Calculated properties

At the DD-r²SCANH level, CaO<sub>6</sub>Cl<sub>2</sub> (space group #15) (with the lattice vectors of CaO<sub>6</sub>Br<sub>2</sub>) shows a calculated minimum direct band gap of 9.263 eV.

According to r²SCAN+rVV10, AgBi2Se4 (space group C2/m) has a R at λ = 450 nm of 45 %, a R at λ = 550 nm of 39 %, a R at λ = 633 nm of 35 % and a R at λ = 650 nm of 34 %.

According to r2SCAN meta-GGA, Cu2InGaSe4 (space group I-4) has a shear modulus μ of 27.2 GPa, a Young's modulus of 71.7 GPa, a transverse contraction ratio of 0.32, a mass per unit volume of 5.62 g/cm³, a B of 65.3 GPa and a universal anisotropy of 0.85.

At the r2SCAN meta-GGA level, Ti4TaAl3 (space group P4/mmm) shows a R at λ = 450 nm of 53 %, a R at λ = 550 nm of 56 %, a R at λ = 633 nm of 55 % and a R at λ = 650 nm of 55 %.

According to r2SCAN meta-GGA, yttrium ruthenium aluminum germanide (Y<sub>3</sub>RuAl<sub>3</sub>Ge<sub>2</sub>) (space group #189) has a shear modulus μ of 71.3 GPa, a Young's modulus of 172 GPa, a transverse contraction ratio of 0.20, a mass per unit volume of 5.54 g/cm³, a B of 95.6 GPa and a universal anisotropy of 0.37.

According to r2SCAN meta-GGA, nickel copper germanide (Ni<sub>15</sub>CuGe<sub>4</sub>) (space group #123) has a ρλ along the worst axis of 43.3 ×10⁻¹⁶ Ω m² and a transport spin polarization P<sub>t</sub> of 11 %.

According to the study of adsorption in HSE06 (starting from r²SCAN's structures), the (010) surface plane of NiP (nickel monophosphide) (space group #61) has an adsorption energy E<sub>ads</sub> of COOH calculated with the HSE06 hybrid functional of -0.71 eV.

At the r2SCAN meta-GGA level, SnSiF<sub>6</sub> (space group #225) shows a Bader partial charge averaged over Sn sites of 1.78 e, a Bader partial charge averaged over Si sites of 3.42 e and a Bader partial charge averaged over F sites of -0.87 e.

At the r²SCAN+rVV10 with HSE06 band edges level, the Fm-3m BaF<sub>2</sub>(111)/Fdd2 Ag<sub>2</sub>O<sub>3</sub>(010) heterojunction, fit 2 shows a hole barrier from BaF<sub>2</sub> into Ag<sub>2</sub>O<sub>3</sub> of -2.49 eV and an electron barrier from Ag<sub>2</sub>O<sub>3</sub> into BaF<sub>2</sub> of 4.64 eV.

According to r2SCAN meta-GGA, VSn2 (space group P6222) has a V spin moment magnitude (with SOC) of 2.37 Bohr magnetons.

According to r2SCAN meta-GGA, iridium gallium boride (IrGaB) (space group #63) has a Bader partial charge averaged over Ir sites of -0.66 e, a Bader partial charge averaged over Ga sites of 0.31 e and a Bader partial charge averaged over B sites of 0.35 e.

At the r2SCAN meta-GGA level, niobium cobalt platinum silicide (Nb<sub>4</sub>Co<sub>3</sub>PtSi<sub>8</sub>) (space group #121) shows a mean atomic volume of 14 Å^3/atom.

At the r²SCAN with spin–orbit coupling level, conduction electrons in tetragonal thallium indium selenide (space group #140) (remark: The undoped crystal's own electrons and holes change the coefficient by 10 μV/K or more up to 10¹⁸ per cm³ at 900 K, and the second set's often at heavier doping and lower temperature too. Those values hang on the gap, and on giving electrons and holes the same relaxation time. r2SCAN usually makes a gap too narrow. HSE06 gives these bands a gap of 0.89 eV) shows a Seebeck coefficient at 600 K and a carrier concentration of 1e+18 cm⁻³ of -500 uV/K, a Seebeck coefficient at 600 K and a carrier concentration of 1e+19 cm⁻³ of -306 uV/K and a Seebeck coefficient at 600 K and a carrier concentration of 1e+20 cm⁻³ of -140 uV/K.

According to r²SCAN+rVV10, europium gadolinium silver telluride (EuGdAgTe<sub>3</sub>) (space group #11) has a transport spin polarization P<sub>t</sub> of 100 %.

According to HSE06 hybrid DFT, TlGaS2 (space group I4/mcm) (remark: without LO-TO splitting) has a maximum zone-center phonon frequency (no LO-TO splitting) of 388 cm⁻¹.

At the HSEsol level, beryllium gallium oxide (BeGa<sub>2</sub>O<sub>4</sub>) (space group #122) shows a mean atomic volume of 10 Å^3/atom.